Calculated properties

[DFT (r2SCAN)] Pt1 Sn2 Y1 (P4/nmm): hull distance = 85 meV/atom, cohesive energy = 4.88 eV per atom, total DOS at the Fermi energy = 0.29 per eV per atom, bare linear specific-heat coefficient γb = 2.72 mJ/(mol K²), volumetric mass density = 9.23 g/cm^3, heat of formation with spin-orbit effects included = -0.786 eV per atom
[PBEsol+DMFT] Al2 Ni1 Rh1 (Fm-3m): γel = 6.120 mJ/(mol K²)